First-principles data

Cs5PTe (space group P4/mmm) by HSE => computed least direct gap 1.24 eV, computed band gap with spin-orbit coupling 0.76 eV, computed least direct gap with spin-orbit coupling 1.23 eV
intermetallic Zr₃Fe₈Zn (space group R3m) by r²SCAN => formation energy -0.13 eV/atom